DFT results

ordered Nb0.5Ta0.5B (#26)
functional: r2SCAN
total EPC strength λ: 0.212
electron mean free path at room temperature: 16.80 nm